Simulation summary

[EAM (force field)] FeCo2Pt3 [P4/mmm]: unit-cell volume = 77.14 Å³, number of formula units Z = 1, volume per atom = 12.86 Å³